## Nb6Mo3Fe (space group P21/m)
DFT-r2SCAN results
convex hull distance ΔE_hull: 49 meV/atom
cohesive energy (E_coh): 6.06 eV atom⁻¹
DOS at E_F: 0.70 per eV per atom
bare Sommerfeld coefficient: 16.6 mJ/(mol K²)
D_calc: 9.03 g cm⁻³

## LaSi3N5 (space group P212121)
DFT-r2SCAN results
vibrational entropy at 50 K: 6.3 J/(mol K)
vibrational entropy at 100 K: 26.1 J/(mol K)
vibrational entropy at 200 K: 72.9 J/(mol K)
vibrational entropy at 298 K: 118.8 J/(mol K)
vibrational entropy at 600 K: 234.9 J/(mol K)
vibrational entropy at 1000 K: 338.4 J/(mol K)

## PdPt2Au (space group Pmma)
PET-OMat, harmonic, at constant volume, on a structure that the potential relaxed and DFT didn't results
constant-volume heat capacity C_V at 298 K (MLIP, harmonic approximation): 97.2 J/(mol K)

## CaLaNi2As2 (space group P-3m1)
PBEsol+DMFT results
Sommerfeld parameter γ: 5.352 mJ/(mol K²)

## U2RhSi3 (space group P6/mmm)
DFT-r2SCAN results
convex hull distance ΔE_hull: 0.0 meV/atom
cohesive energy (E_coh): 5.75 eV atom⁻¹
DOS at E_F: 0.91 per eV per atom
bare Sommerfeld coefficient: 12.84 mJ/(mol K²)
D_calc: 9.47 g cm⁻³
formation energy with SOC: -0.698 eV atom⁻¹

## Sc3Rh2In3 (space group P-62m, No. 189)
DFT-r2SCAN results
convex hull distance ΔE_hull: 22 meV/atom
cohesive energy (E_coh): 4.53 eV atom⁻¹
DOS at E_F: 0.56 per eV per atom
bare Sommerfeld coefficient: 10.56 mJ/(mol K²)
D_calc: 7.20 g cm⁻³

## SrNbWO6 (space group P4/nmm, No. 129)
PET-MAD, harmonic, on a structure that the potential relaxed and DFT didn't results
upper-to-lower edge frequency ratio of the lowest phonon band gap (machine-learning potential, 1 if no gap): 1.04
vibrational zero-point energy calculated with a machine learning force field: 59.4 meV/atom
vibrational entropy at 298 K from a machine-learning potential: 192.6 J/(mol K)

## Ti6Sb2N (space group P-3m1, No. 164)
DFT-r2SCAN results
convex hull distance ΔE_hull: 43 meV/atom
cohesive energy (E_coh): 5.03 eV atom⁻¹
DOS at E_F: 0.95 per eV per atom
bare Sommerfeld coefficient: 20.07 mJ/(mol K²)
D_calc: 6.29 g cm⁻³
formation energy with SOC: -0.809 eV atom⁻¹